Calculated properties

Calculations on Ag₂Al₃Sc (space group P6/mmm) with PET-OMAD-S (machine-learned potential) yield a cell volume V (Z = 1) of 105.5 Å³.